First-principles data

Al2 Si1 Te1 [No. 122] by HSE06 hybrid DFT → unit-cell volume 421.6 Å³, number of atoms in the cell 16